r2SCAN+rVV10 with HSE06 band edges gives the Ta (110)/Sc$_2$O$_3$ (110) interface an n-type SBH of 1.53 eV. r2SCAN+rVV10 with HSE06 band edges gives hexagonal Ru (0001) on top of rhombohedral Al$_2$O$_3$ (0001), lattice match 3 (remark: this method failed a lab check: a barrier's change between two metals on one substrate) an n-type SBH of 5.31 eV and a p-type SBH of 2.88 eV. r2SCAN with HSE06 band edges predicts that ScRu on Si(111) (remark: this method failed its lab check) has an n-type SBH of 0.33 eV and a p-type SBH of 0.79 eV. r2SCAN with HSE06 band edges predicts that the Y$_3$Si$_5$/Cd$_2$SeTe (001) interface (remark: this method failed a lab check: a barrier's change between two contacts on one III–V crystal; this method failed a lab check: a barrier's change between two nitrides or other such compounds on Si or Ge) has an n-type SBH of -0.23 eV and a p-type SBH of 1.33 eV. r2SCAN with hybrid band edges gives the a-Mg$_2$Y$_2$O$_5$/1L WSe$_2$ insulator-semiconductor interface (remark: a learned potential made the glass; this method failed its lab check) a conduction band offset ΔE$_c$ (positive if lower in WSe$_2$) of 2.53 eV and a valence band offset ΔE$_v$ (positive if lower in Mg$_2$Y$_2$O$_5$) of 1.376 eV. r2SCAN+rVV10 with HSE06 band edges predicts that fcc Al (111) on top of hexagonal K$_3$P (0001) (remark: this method failed a lab check: a barrier's change between two metals on one substrate) has an n-type SBH of 0.51 eV and a p-type SBH of 0.37 eV. r2SCAN with HSE06 band edges predicts that the Pb/GaSb (001) interface (remark: this method failed a lab check: a barrier's change between two contacts on one III–V crystal; this method failed a lab check: a barrier's change between two nitrides or other such compounds on Si or Ge) has an n-type SBH of 0.54 eV and a p-type SBH of 0.00 eV. r2SCAN+rVV10 with HSE06 band edges predicts that the NiAl (110)/LiF (001) interface has an n-type SBH of 5.63 eV. r2SCAN+rVV10 with HSE06 band edges gives the VTe$_2$–1L WSe$_2$ interface (remark: this method failed a lab check: a barrier's change between two contacts, against spectra) an n-type SBH of 1.314 eV and a p-type SBH of 0.436 eV. r2SCAN+rVV10 with HSE06 band edges predicts that the Zr (0001)/Hf-ended SrHfO$_3$ (010) interface has an n-type SBH of 1.40 eV. r2SCAN with HSE06 band edges predicts that ReO3 on GaP(001) (remark: this method failed its lab check) has an n-type SBH of 1.30 eV and a p-type SBH of 0.94 eV. r2SCAN+rVV10 with HSE06 band edges predicts that Td-WTe$_2$ (001) on top of tetragonal ZnSnP$_2$ (110) (remark: this method failed a lab check: a barrier's change between two metals on one substrate) has an n-type SBH of 0.85 eV and a p-type SBH of 0.86 eV.